Task: estimate the r2SCAN+U result for Dy2Co(SO4)2(TeO3)2 (P-1).
Answer: electrons per atom (filled shells, Dy 5d) 1.1, band centre from the valence band top (filled shells, Dy 5d) -4.14 eV, electrons per atom (filled shells, Co 3d) 7.2, band centre from the valence band top (filled shells, Co 3d) -2.26 eV, electrons per atom (filled shells, Te 5s) 1.3 and band centre from the valence band top (filled shells, Te 5s) -8.32 eV

Task: estimate the r²SCAN result for Fe2CrGe (iron chromium germanide) (F-43m).
Answer: electrons per atom (filled shells, Ge 4p) 3.3 and band centre from the Fermi level (filled shells, Ge 4p) -4.61 eV

Q: What does r2SCAN+rVV10 give for C12H9NO3S2 (P-1)?
A: The electrons per atom (filled shells, C 2p) is 2.6, the band centre from the valence band top (filled shells, C 2p) is -5.80 eV, the electrons per atom (filled shells, H 1s) is 0.6, the band centre from the valence band top (filled shells, H 1s) is -6.16 eV, the electrons per atom (filled shells, O 2p) is 4.1 and the band centre from the valence band top (filled shells, O 2p) is -5.31 eV.

Task: estimate the r²SCAN result for the Fe-Pd compound FePd8 (I4/mmm).
Answer: electrons per atom (filled shells, Fe 3d) 6.3, band centre from the Fermi level (filled shells, Fe 3d) -4.08 eV, electrons per atom (filled shells, Pd 4d) 9.3 and band centre from the Fermi level (filled shells, Pd 4d) -2.72 eV